DFT results

Formula  Symmetry  Theory  Unit cell volume [Å³]  Number of formula units Z
SrPt5  P6/mmm, hexagonal  r2SCAN  112.9  1